First-principles data

RuMg2H6 (R-3)
functional: r2SCAN
total magnetic moment per atom: 0.00 μ_B/atom

cesium silver antimony chloride double perovskite
functional: PET-OMAD-S (machine-learned potential)
incompressibility: 30 GPa

ordered Mg0.5Hg0.5Br2 (R-3m)
functional: HSE06+D3
average volume per atom: 27.1 A^3/atom

Cs4Au6S5 (P31m), neutral Au-on-S antisite (3-fold site), 30-atom cell, from the pure elements
functional: PET-MAD-S 1.6 (machine-learned potential)
formation energy: 2.51 eV

fluorite-type cobalt disilicide (Fm-3m)
functional: the RPA on formation and cohesion (on PBEsol's orbitals)
remark: from ferromagnetic hcp Co
ACFDT-RPA formation energy: -0.34 eV atom⁻¹
expt.: formation enthalpy = -24.6 kcal/mol (298 K)

Ba(PF6)2 (P-1)
functional: r²SCAN+rVV10
crystallographic density Dx: 3.70 g/cm3
energy relative to competing phases: -22 meV atom⁻¹
cohesive energy Ec: 4.52 eV atom⁻¹

B3N2As (I-4m2), -0.8% biaxial strain in the (001) plane
functional: GFN1-xTB (tight binding)
strain energy per atom: 1.910 meV atom⁻¹
half-trace of the in-plane stress tensor (compression negative): -4.711 GPa

Ni5O12As2 (C2/m)
functional: r2SCAN
crystallographic density Dx: 5.27 g/cm3
energy relative to competing phases: 37 meV atom⁻¹
cohesive energy Ec: 4.47 eV atom⁻¹
electronic density of states at the Fermi level N(EF): 0.24 per eV per atom

Na2C2 (sodium carbide) (Cmce)
functional: r2SCAN
calculated Eg^dir: 3.79 eV

MoVKF6 (Pmmm)
functional: r²SCAN+U+rVV10
average volume per atom: 15.5 A^3/atom

Bi2MgYb (P4/nmm)
functional: r2SCAN
crystallographic density Dx: 8.79 g/cm3
energy relative to competing phases: 36 meV atom⁻¹
cohesive energy Ec: 2.68 eV atom⁻¹
electronic density of states at the Fermi level N(EF): 0.63 per eV per atom

Heusler Pd2LiGe, -3% uniaxial strain along [001], other dimensions held
functional: r2SCAN
in-plane ρ0 × λ (⊥ c): 7.467 10⁻¹⁶ Ω m²
ρ0λ along c: 8.146 10⁻¹⁶ Ω m²